* GeS2 [P42/nmc], Re substituting for Ge, 1 in 8: vdW-DF-cx (remark: doubtful) net spin moment of the cell 0.002 μB, largest spin moment on one atom 0.001 μB